Computed values

BaPdCuGa [R3m] (+3% biaxial strain in the (0001) plane) was studied in PET-OMAD-S (machine-learned potential), where its lowest optical phonon at the zone centre (negative if imaginary) equals 43.53 cm⁻¹. 4Hb-TaS2 [P63/mmc] (biaxially strained by +1% in the (0001) plane) was studied in HSE06+D3(BJ), where its lowest optical phonon at the zone centre (negative if imaginary) equals 25.80 cm⁻¹. Within DFT (r2SCAN), SrMg5P4 [P-3m1] is found to have a lowest optical phonon at the zone centre (negative if imaginary) of 87.14 cm⁻¹, a mean lattice thermal conductivity at 300 K of 2.449 W/(m K), a lattice thermal conductivity across the c axis at 300 K of 2.522 W/(m K), a lattice thermal conductivity along the c axis at 300 K of 2.303 W/(m K) and a mean lattice thermal conductivity at 300 K with a single isotope of each element of 2.471 W/(m K). TaNbSiC3 [P3m1] was studied in DFT (PBEsol), where its lowest optical phonon at the zone centre (negative if imaginary) equals 67.30 cm⁻¹. Within PET-OMAD-S (machine-learned potential), In5AlSb5As [P3m1] is found to have a lowest optical phonon at the zone centre (negative if imaginary) of 24.05 cm⁻¹, a mean lattice thermal conductivity at 300 K of 7.775 W/(m K), a lattice thermal conductivity across the c axis at 300 K of 8.341 W/(m K), a lattice thermal conductivity along the c axis at 300 K of 6.645 W/(m K) and a mean lattice thermal conductivity at 300 K with a single isotope of each element of 7.815 W/(m K). YAlO2S [P4mm] was studied in hybrid DFT (HSE06), where its lowest optical phonon at the zone centre (negative if imaginary) equals 207.2 cm⁻¹. Within DFT (r2SCAN), MgGa2Se4 [Fd-3m] is found to have a lowest optical phonon at the zone centre (negative if imaginary) of 57.35 cm⁻¹. Si4C3Ge [P-43m] (P = 1.5 GPa) was studied in DFT (PBEsol) (remark: metallic, and in good metals electrons carry most of the heat; the lattice part leaves out scattering by electrons, so may be too high), where its lowest optical phonon at the zone centre (negative if imaginary) equals 196.0 cm⁻¹, its mean lattice thermal conductivity at 300 K equals 70.54 W/(m K) and its mean lattice thermal conductivity at 300 K with a single isotope of each element equals 82.63 W/(m K). Within MACE-MPA-0 (machine-learned potential), PtCoGeSi [P4mm] is found to have a lowest optical phonon at the zone centre (negative if imaginary) of 117.6 cm⁻¹. Within EAM (force field), MoAu2Cu [P4/mmm] is found to have a lowest optical phonon at the zone centre (negative if imaginary) of 61.14 cm⁻¹. Within DFT (r2SCAN), CuTl2PSe2 [I-4m2] (remark: metallic, and in good metals electrons carry most of the heat; the lattice part leaves out scattering by electrons, so may be too high) is found to have a lowest optical phonon at the zone centre (negative if imaginary) of 32.28 cm⁻¹, a mean lattice thermal conductivity at 300 K of 5.405 W/(m K), a lattice thermal conductivity across the c axis at 300 K of 6.088 W/(m K) and a mean lattice thermal conductivity at 300 K with a single isotope of each element of 5.429 W/(m K). Within DFT (PBEsol), CdAgPO4 [I-4] is found to have a lowest optical phonon at the zone centre (negative if imaginary) of 46.23 cm⁻¹, a mean electronic relative permittivity of 3.287, a long-wavelength refractive index (mean over directions) of 1.813 and a birefringence (extraordinary less ordinary index) of -0.040. Within hybrid DFT (HSE06), Ag2ScGaSe2Te2 [C2] is found to have a lowest optical phonon at the zone centre (negative if imaginary) of 28.40 cm⁻¹. RhSn2 [Fm-3m] (-1% biaxial strain in the (001) plane) was studied in hybrid DFT (HSE06), where its lowest optical phonon at the zone centre (negative if imaginary) equals 138.7 cm⁻¹. ordered BiSbS0.5Se0.5Te2 [Cm] (-1% [001] uniaxial strain) was studied in r2SCAN+D3(BJ), where its lowest optical phonon at the zone centre (negative if imaginary) equals 33.14 cm⁻¹. Within DFT (PBEsol), Li3Lu2ScPt3Sn3 [Imm2] is found to have a lowest optical phonon at the zone centre (negative if imaginary) of 65.33 cm⁻¹.